DFT results

crystal  space group  method  result
AlLiP2  P-42_1m, no. 113  r2SCANh  net magnetic moment μ 0.0 μ_B/atom
W3ReSiAs5  Cm  DFT (r2SCAN)  volume 17 Å³ per atom